DFT results

r²SCAN+rVV10 gives TlSmS$_{2}$ [R$\bar{3}$m, no. 166] a bulk over shear modulus of 1.78, a longitudinal sound speed of 3.70 km/s, a transverse sound speed of 2.09 km/s, a mean sound speed of 2.33 km/s, a Debye temperature of 231 K and a minimum lattice thermal conductivity of 0.49 W/(m K). r2SCAN meta-GGA gives Ba$_{3}$Zn$_{9}$Al$_{2}$ [Immm, no. 71] (remark: metallic, and in good metals electrons carry most of the heat) a bulk over shear modulus of 2.15, a longitudinal sound speed of 3.39 km/s, a transverse sound speed of 1.81 km/s, a mean sound speed of 2.03 km/s, a Debye temperature of 212 K and a minimum lattice thermal conductivity of 0.48 W/(m K). r2SCAN meta-GGA predicts that HfPd$_{4}$In$_{3}$ [I4/mmm, no. 139] (remark: metallic, and in good metals electrons carry most of the heat) has a bulk over shear modulus of 3.08, a longitudinal sound speed of 4.24 km/s, a transverse sound speed of 2.02 km/s, a mean sound speed of 2.27 km/s, a Debye temperature of 261 K and a minimum lattice thermal conductivity of 0.68 W/(m K). r²SCAN+rVV10 predicts that Y$_{6}$SbAs$_{2}$Te$_{3}$ [C2/m, no. 12] (remark: metallic, and in good metals electrons carry most of the heat) has a bulk over shear modulus of 1.60, a longitudinal sound speed of 4.66 km/s, a transverse sound speed of 2.72 km/s, a mean sound speed of 3.02 km/s, a Debye temperature of 297 K and a minimum lattice thermal conductivity of 0.62 W/(m K).